Task: estimate the SevenNet-0 (machine-learned potential) result for HfZr2Ti2O10 (R3m, rhombohedral).
Answer: unit-cell volume (hexagonal axes) 472.8 Å³ and number of formula units Z 3

Q: What does PET-OMAD-S (machine-learned potential) give for GaAl3As4 (Pm, monoclinic)?
A: The unit cell volume is 182.9 Å³, the number of formula units Z is 1 and the volume per atom is 22.86 Å³.

Task: estimate the r2SCAN meta-GGA result for NiCuZnAl (F-43m, cubic).
Answer: conventional cell volume (16 atoms) 193.9 Å³

Q: What does PBE0 give for α-PbF2 (Pnma)?
A: The unit-cell volume is 198.6 Å³ and the number of formula units Z is 4.

Q: What does MACE-MPA-0 (machine-learned potential) give for AgCd2AlTe4 (Pm, monoclinic)?
A: The volume of the unit cell is 275.1 Å³, the number of atoms in the cell is 8 and the volume per atom is 34.39 Å³.

Task: estimate the PET-OMat-S (machine-learned potential) result for V8Ir (I4/mmm, tetragonal).
Answer: unit cell volume (Z = 2) 242.4 Å³ and volume per atom 13.47 Å³

Q: What does EAM (force field) give for FeCoPt (Imm2, orthorhombic)?
A: The unit cell volume is 72.64 Å³ and the number of atoms in the cell is 6.

Q: What does DFT (PBEsol) give for LiHgBO3 (P-1, triclinic)?
A: The unit-cell volume is 147.8 Å³, the number of atoms in the cell is 12 and the volume per atom is 12.32 Å³.

Q: What does DFT (PBEsol) give for Ba2ZnF6 (P-3m1, trigonal)?
A: The unit cell volume (9 atoms) is 128.2 Å³.

Q: What does DFT (PBEsol) give for Rb2H2Te (C2/c, monoclinic)?
A: The volume of the unit cell (20 atoms) is 596.1 Å³.

Task: estimate the Stillinger-Weber (force field) result for Zn8Se2Te3S3 (Pm).
Answer: conventional cell volume (16 atoms) 382.7 Å³

Q: What does MACE-MPA-0 (machine-learned potential) give for ScOs2Ge2 (I4/mmm, tetragonal)?
A: The cell volume is 173.5 Å³ and the number of formula units Z is 2.

Task: estimate the DFT (PBEsol) result for antiperovskite Co3GaN.
Answer: unit cell volume 50.48 Å³ and number of formula units Z 1

Task: estimate the r²SCAN+rVV10 result for RbGd2Ag3Te5 (Cmcm, orthorhombic).
Answer: conventional cell volume 1338 Å³ and number of atoms in the cell 44

Task: estimate the PET-OMAD-S (machine-learned potential) result for K5AuBr4 (C2/m, monoclinic).
Answer: cell volume V 708.7 Å³, number of formula units Z 2 and volume per atom 35.43 Å³

Task: estimate the r2SCAN meta-GGA result for Fe3Ni2Rh (Cmmm).
Answer: unit-cell volume (Z = 4) 286.3 Å³

Q: What does SevenNet-l3i5 (machine-learned potential) give for Tl3AsSe3 (R3m)?
A: The unit-cell volume (hexagonal axes, 21 atoms) is 665.7 Å³ and the volume per atom is 31.70 Å³.

Task: estimate the r2SCAN meta-GGA result for BaCuMgSe3 (Cmcm).
Answer: unit cell volume 582.2 Å³ and number of formula units Z 4

Task: estimate the SevenNet-l3i5 (machine-learned potential) result for Ba3HfNb2O9 (P4/mmm, tetragonal).
Answer: volume of the unit cell 218.1 Å³ and number of atoms in the cell 15

Task: estimate the vdW-DF3-opt1 result for Re2S2TeSe (Imm2).
Answer: conventional cell volume 479.8 Å³ and number of formula units Z 4

Task: estimate the LAK result for NaSc(SeO3)2 (Pnma, orthorhombic).
Answer: conventional cell volume (Z = 4) 579.6 Å³

Q: What does HSE06 hybrid DFT give for CaZnO2 (P3_121, trigonal)?
A: The volume of the conventional unit cell is 166.3 Å³ and the number of atoms in the cell is 12.

Task: estimate the r2SCAN meta-GGA result for Pb3As4 (P-43m, cubic).
Answer: unit cell volume 212.9 Å³, number of atoms in the cell 7 and volume per atom 30.41 Å³

Task: estimate the r2SCAN meta-GGA result for KTeOF3 (P42/n).
Answer: cell volume (Z = 8) 801.6 Å³